Computed values

1. SrAg₁₀Al₂ (Fmmm): DFT-r2SCAN ε″ (interband, 0.5 eV) 102, ε″ (interband, 0.75 eV) 73, ε″ (interband, 1 eV) 54, ε″ (interband, 1.25 eV) 35, ε″ (interband, 1.5 eV) 25, ε″ (interband, 2 eV) 11